Calculated properties

| Compound | Space group | Case | Functional | Result |
|---|---|---|---|---|
| Sr2RuGaN (strontium ruthenium gallium nitride) | P4/mmm | - | r²SCAN | density of states N(E) averaged over approximately E_F ± 0.4 eV 0.468 states/eV per atom |
| Ba3Sn8Bi intermetallic | P3m1 | - | r²SCAN | density of states N(E) averaged over approximately E_F ± 0.4 eV 0.442 states/eV per atom |
| Sc6P2Te3S | P-1 | - | SG4 | density of states N(E) averaged over approximately E_F ± 0.4 eV 0.431 states/eV per atom |
| Pd4NiAgIn6 | I4/mmm | - | AM05 | density of states N(E) averaged over approximately E_F ± 0.4 eV 0.325 states/eV per atom |
| α-SnO | P4/nmm | - | v2-sregTM | density of states N(E) averaged over approximately E_F ± 0.4 eV 0.052 states/eV per atom |
| Ta2NbMoS8 (tantalum niobium molybdenum sulfide) | Pmm2 | - | rVV10 | density of states N(E) averaged over approximately E_F ± 0.4 eV 0.584 states/eV per atom |
| TaV2Mn3 intermetallic | P4/mmm | neutral antisite Ta on the vanadium sublattice, 24 atoms/cell | r²SCAN+rVV10 | density of states N(E) averaged over approximately E_F ± 0.4 eV 0.359 states/eV per atom |
| TaNb2Mn3 intermetallic | P4/mmm | - | r²SCAN | density of states N(E) averaged over approximately E_F ± 0.4 eV 0.317 states/eV per atom |
| Sr6Y3CdAg5 intermetallic | Cmmm | close dopant pair | HSE12s | density of states N(E) averaged over approximately E_F ± 0.4 eV 0.775 states/eV per atom |
| CsNiS2 (cesium nickel sulfide) | R-3m | - | r²SCAN+rVV10 | density of states N(E) averaged over approximately E_F ± 0.4 eV 0.476 states/eV per atom; DOS spin polarization near E_F 95.30 %; maximum atom-resolved spin moment 0.908 Bohr magnetons |
| CoPdPt6Ge4 | Pm | - | rev-vdW-DF2 | density of states N(E) averaged over approximately E_F ± 0.4 eV 0.352 states/eV per atom |
| Nb3VB4 (niobium vanadium boride) | Pc | - | r²SCAN | density of states N(E) averaged over approximately E_F ± 0.4 eV 0.292 states/eV per atom; mixing energy relative to VB and NbB in the I41/amd structure 47.06 meV/atom |
| La2Rh4InSn3 intermetallic | P-4m2 | neutral Rh monovacancy (site 3 of 3), 30 atoms/cell | HSE06 | density of states N(E) averaged over approximately E_F ± 0.4 eV 0.530 states/eV per atom |
| Rh2Al5 intermetallic | P6_3/mmc | Ag replacing Rh (9-fold site), 1-in-8 replacement | PBEsol | density of states N(E) averaged over approximately E_F ± 0.4 eV 0.252 states/eV per atom |
| RhIr2Te6 | C2/m | - | TM | density of states N(E) averaged over approximately E_F ± 0.4 eV 0.293 states/eV per atom |
| BaAuSbSe3 | P2_1/m | Cd replacing Sb, 1-in-4 replacement | HSE06 | density of states N(E) averaged over approximately E_F ± 0.4 eV 0.053 states/eV per atom |